Computed values

1. hexagonal ZrSe2 (P-6m2, No. 187): r2SCAN+rVV10 shifted to the HSE06 gap theoretical offset of the absorption onset above the band gap 1.17 eV, direct absorption onset at α = 10 μm⁻¹ 1.93 eV, direct-transition absorption coefficient α(589 nm) 16 per μm, ideal solar cell efficiency for a 0.5 μm thick absorber with direct absorption only 5.8 %
2. Ba2CuCr2F14 (C2/c): r2SCAN+U shifted to the HSE06 gap theoretical offset of the absorption onset above the band gap 0.03 eV, direct absorption onset at α = 10 μm⁻¹ 2.12 eV, direct-transition absorption coefficient α(589 nm) 0.00 per μm
3. orthorhombic Bi4Ba5 (Cmce, No. 64): r2SCAN shifted to the HSE06 gap with spin–orbit coupling theoretical offset of the absorption onset above the band gap 0.29 eV, direct absorption onset at α = 10 μm⁻¹ 1.26 eV, direct-transition absorption coefficient α(589 nm) 31 per μm, ideal solar cell efficiency for a 0.5 μm thick absorber with direct absorption only 4.0 %
4. orthorhombic IrS2 (Pnma, No. 62): r2SCAN shifted to the HSE06 gap theoretical offset of the absorption onset above the band gap 0.22 eV, direct absorption onset at α = 10 μm⁻¹ 2.02 eV, direct-transition absorption coefficient α(589 nm) 12 per μm, ideal solar cell efficiency for a 0.5 μm thick absorber with direct absorption only 26.9 %
5. orthorhombic SnGaON (Pca21, No. 29): r2SCAN+rVV10 shifted to the HSE06 gap theoretical offset of the absorption onset above the band gap 0.57 eV, direct absorption onset at α = 10 μm⁻¹ 3.57 eV, direct-transition absorption coefficient α(589 nm) 0.00 per μm, ideal solar cell efficiency for a 0.5 μm thick absorber with direct absorption only 2.8 %
6. monoclinic HgCu2GeTeS3 (Cm, No. 8): r2SCAN shifted to the HSE06 gap theoretical offset of the absorption onset above the band gap 0.03 eV, direct absorption onset at α = 10 μm⁻¹ 1.82 eV, direct-transition absorption coefficient α(589 nm) 13 per μm, ideal solar cell efficiency for a 0.5 μm thick absorber with direct absorption only 26.7 %
7. orthorhombic AuBiO3 (Cmcm, No. 63): r2SCAN shifted to the HSE06 gap theoretical offset of the absorption onset above the band gap 1.48 eV, direct absorption onset at α = 10 μm⁻¹ 2.45 eV, direct-transition absorption coefficient α(589 nm) 0.11 per μm, ideal solar cell efficiency for a 0.5 μm thick absorber with direct absorption only 4.8 %
8. CoCr3P6Te2O24 (P1): r2SCAN+U shifted to the HSE06 gap theoretical offset of the absorption onset above the band gap 0.51 eV, direct-transition absorption coefficient α(589 nm) 0.00 per μm, ideal solar cell efficiency for a 0.5 μm thick absorber with direct absorption only 7.3 %
9. rhombohedral IrCoF6 (R-3, No. 148): r2SCAN+U shifted to the HSE06 gap theoretical offset of the absorption onset above the band gap 0.08 eV, direct absorption onset at α = 10 μm⁻¹ 2.33 eV, direct-transition absorption coefficient α(589 nm) 9.1 per μm, ideal solar cell efficiency for a 0.5 μm thick absorber with direct absorption only 17.5 %
10. CeZrSe4 (C2/m): r2SCAN+rVV10 shifted to the HSE06 gap theoretical offset of the absorption onset above the band gap 0.38 eV, direct absorption onset at α = 10 μm⁻¹ 2.26 eV, direct-transition absorption coefficient α(589 nm) 5.0 per μm, ideal solar cell efficiency for a 0.5 μm thick absorber with direct absorption only 19.5 %
11. rhombohedral HfIn3Na3S8 (R-3m, No. 166): r2SCAN shifted to the HSE06 gap theoretical offset of the absorption onset above the band gap 0.23 eV, direct absorption onset at α = 10 μm⁻¹ 3.22 eV, direct-transition absorption coefficient α(589 nm) 0.00 per μm, ideal solar cell efficiency for a 0.5 μm thick absorber with direct absorption only 9.7 %
12. monoclinic UKO3I (P21/m, No. 11): r2SCAN shifted to the HSE06 gap with spin–orbit coupling theoretical offset of the absorption onset above the band gap 0.00 eV, direct absorption onset at α = 10 μm⁻¹ 2.32 eV, direct-transition absorption coefficient α(589 nm) 0.00 per μm, ideal solar cell efficiency for a 0.5 μm thick absorber with direct absorption only 20.3 %
13. rhombohedral Ga7Se10 (R32, No. 155): r2SCAN+rVV10 shifted to the HSE06 gap theoretical offset of the absorption onset above the band gap 0.11 eV, direct absorption onset at α = 10 μm⁻¹ 3.46 eV, direct-transition absorption coefficient α(589 nm) 0.00 per μm, ideal solar cell efficiency for a 0.5 μm thick absorber with direct absorption only 9.0 %
14. triclinic C7H2BrF4NO (P-1, No. 2): r2SCAN+rVV10 shifted to the HSE06 gap theoretical offset of the absorption onset above the band gap 0.12 eV, direct absorption onset at α = 10 μm⁻¹ 3.81 eV, direct-transition absorption coefficient α(589 nm) 0.00 per μm, ideal solar cell efficiency for a 0.5 μm thick absorber with direct absorption only 0.2 %
15. rhombohedral Sc4CuYS8 (R3m, No. 160): r2SCAN shifted to the HSE06 gap theoretical offset of the absorption onset above the band gap 0.06 eV, direct absorption onset at α = 10 μm⁻¹ 3.05 eV, direct-transition absorption coefficient α(589 nm) 0.00 per μm, ideal solar cell efficiency for a 0.5 μm thick absorber with direct absorption only 18.3 %
16. monoclinic PuScTl2Se4 (P2/m, No. 10): r2SCAN+rVV10 shifted to the HSE06 gap theoretical offset of the absorption onset above the band gap 0.49 eV, direct absorption onset at α = 10 μm⁻¹ 2.04 eV
17. orthorhombic MoO5P (Pnma, No. 62): r2SCAN+U shifted to the HSE06 gap theoretical offset of the absorption onset above the band gap 0.66 eV, direct absorption onset at α = 10 μm⁻¹ 3.76 eV, direct-transition absorption coefficient α(589 nm) 0.00 per μm, ideal solar cell efficiency for a 0.5 μm thick absorber with direct absorption only 7.3 %
18. monoclinic HgNa3F7 (Cm, No. 8): r2SCAN shifted to the HSE06 gap theoretical offset of the absorption onset above the band gap 0.29 eV, direct absorption onset at α = 10 μm⁻¹ 1.17 eV, direct-transition absorption coefficient α(589 nm) 2.6 per μm, ideal solar cell efficiency for a 0.5 μm thick absorber with direct absorption only 22.2 %
19. orthorhombic SiAs2 (Pnma, No. 62): r2SCAN+rVV10 shifted to the HSE06 gap theoretical offset of the absorption onset above the band gap 0.15 eV, direct absorption onset at α = 10 μm⁻¹ 2.68 eV, direct-transition absorption coefficient α(589 nm) 7.3 per μm, ideal solar cell efficiency for a 0.5 μm thick absorber with direct absorption only 27.2 %
20. monoclinic NaLi2N2H3 (Pm, No. 6): r2SCAN shifted to the HSE06 gap theoretical offset of the absorption onset above the band gap 0.34 eV, direct absorption onset at α = 10 μm⁻¹ 5.11 eV, direct-transition absorption coefficient α(589 nm) 0.00 per μm, ideal solar cell efficiency for a 0.5 μm thick absorber with direct absorption only 5.8 %
21. RbNpSnTe3 (P21/m): r2SCAN+rVV10 shifted to the HSE06 gap theoretical offset of the absorption onset above the band gap 0.46 eV, direct absorption onset at α = 10 μm⁻¹ 2.03 eV, direct-transition absorption coefficient α(589 nm) 12 per μm, ideal solar cell efficiency for a 0.5 μm thick absorber with direct absorption only 23.1 %
22. orthorhombic Lu2PbSe4 (Pnma, No. 62): r2SCAN shifted to the HSE06 gap with spin–orbit coupling theoretical offset of the absorption onset above the band gap 0.44 eV, direct absorption onset at α = 10 μm⁻¹ 2.78 eV, direct-transition absorption coefficient α(589 nm) 0.00 per μm, ideal solar cell efficiency for a 0.5 μm thick absorber with direct absorption only 11.6 %
23. triclinic PuAuBi2O8 (P-1, No. 2): r2SCAN shifted to the HSE06 gap theoretical offset of the absorption onset above the band gap 0.40 eV, direct absorption onset at α = 10 μm⁻¹ 2.74 eV, direct-transition absorption coefficient α(589 nm) 0.00 per μm, ideal solar cell efficiency for a 0.5 μm thick absorber with direct absorption only 12.1 %
24. rhombohedral NiFeP2O8 (R3, No. 146): r2SCAN+U shifted to the HSE06 gap theoretical offset of the absorption onset above the band gap 0.02 eV, direct absorption onset at α = 10 μm⁻¹ 1.58 eV, direct-transition absorption coefficient α(589 nm) 28 per μm, ideal solar cell efficiency for a 0.5 μm thick absorber with direct absorption only 32.6 %
25. RbCu2TaSe4 (Ama2): r2SCAN+rVV10 shifted to the HSE06 gap theoretical offset of the absorption onset above the band gap 0.20 eV, direct absorption onset at α = 10 μm⁻¹ 3.11 eV, direct-transition absorption coefficient α(589 nm) 0.00 per μm, ideal solar cell efficiency for a 0.5 μm thick absorber with direct absorption only 7.2 %
26. monoclinic NpScRb2Te4 (P2/m, No. 10): r2SCAN+rVV10 shifted to the HSE06 gap theoretical offset of the absorption onset above the band gap 0.02 eV, direct absorption onset at α = 10 μm⁻¹ 2.08 eV, direct-transition absorption coefficient α(589 nm) 12 per μm, ideal solar cell efficiency for a 0.5 μm thick absorber with direct absorption only 27.4 %
27. monoclinic HgPb4Br8 (C2/m, No. 12): r2SCAN shifted to the HSE06 gap with spin–orbit coupling theoretical offset of the absorption onset above the band gap 0.22 eV, direct absorption onset at α = 10 μm⁻¹ 3.40 eV, direct-transition absorption coefficient α(589 nm) 0.47 per μm, ideal solar cell efficiency for a 0.5 μm thick absorber with direct absorption only 17.0 %
28. triclinic CuSe6Br2 (P-1, No. 2): r2SCAN+rVV10 shifted to the HSE06 gap theoretical offset of the absorption onset above the band gap 0.03 eV, direct absorption onset at α = 10 μm⁻¹ 1.30 eV, direct-transition absorption coefficient α(589 nm) 8.2 per μm, ideal solar cell efficiency for a 0.5 μm thick absorber with direct absorption only 31.9 %
29. orthorhombic TlH3S (Pmc21, No. 26): r2SCAN shifted to the HSE06 gap with spin–orbit coupling theoretical offset of the absorption onset above the band gap 0.46 eV, direct absorption onset at α = 10 μm⁻¹ 3.24 eV, direct-transition absorption coefficient α(589 nm) 0.00 per μm, ideal solar cell efficiency for a 0.5 μm thick absorber with direct absorption only 7.0 %
30. orthorhombic Hg2O2HBr (Cmmm, No. 65): r2SCAN shifted to the HSE06 gap theoretical offset of the absorption onset above the band gap 0.40 eV, direct absorption onset at α = 10 μm⁻¹ 3.73 eV, direct-transition absorption coefficient α(589 nm) 0.00 per μm, ideal solar cell efficiency for a 0.5 μm thick absorber with direct absorption only 8.5 %
31. CsGaH2 (Pnma): r2SCAN shifted to the HSE06 gap theoretical offset of the absorption onset above the band gap 0.01 eV, direct absorption onset at α = 10 μm⁻¹ 2.06 eV, ideal solar cell efficiency for a 0.5 μm thick absorber with direct absorption only 23.5 %
32. rhombohedral U3ZnRb2S8 (R3m, No. 160): r2SCAN+rVV10 shifted to the HSE06 gap theoretical offset of the absorption onset above the band gap 0.07 eV, direct absorption onset at α = 10 μm⁻¹ 2.43 eV, direct-transition absorption coefficient α(589 nm) 0.00 per μm, ideal solar cell efficiency for a 0.5 μm thick absorber with direct absorption only 15.4 %